Formula; Space group; Theory; Result
Nb3W; #223; optB88-vdW; volume of the unit cell (8 atoms) 142.6 Å³
K3InF6; #14; GGA-PBE; volume of the conventional unit cell (20 atoms) 374.0 Å³
Eu; #229; PBE0; "unit cell volume (2 atoms) 98.92 Å³; volume per atom 49.46 Å³"
rock-salt YSb; #225; B3LYP; "cell volume V 247.4 Å³; number of atoms in the cell 8"